Calculated properties

Compound	Space group	Functional	Migration barrier for interstitial Cu along the easiest path [eV]
Cs2PtO2	#139	r2SCAN+rVV10 (on a learned potential's structures, which DFT didn't relax again where its forces were small, with any size correction from that potential's own relaxations)	0.92
HfB2O5	#60	r2SCAN (on a learned potential's structures, which DFT didn't relax again where its forces were small, with any size correction from that potential's own relaxations)	1.32